formula & space group & method & lattice vibrational entropy at 50 K [J/(mol K)] & lattice vibrational entropy at 100 K [J/(mol K)] & lattice vibrational entropy at 200 K [J/(mol K)] & lattice vibrational entropy at 298 K [J/(mol K)] & lattice vibrational entropy at 600 K [J/(mol K)] & lattice vibrational entropy at 1000 K [J/(mol K)] \\
\hline
ordered In0.75Al0.25P & P-43m, No. 215 & r2SCAN & 6.8 & 19.0 & 41.0 & 57.6 & 90.2 & 115.2 \\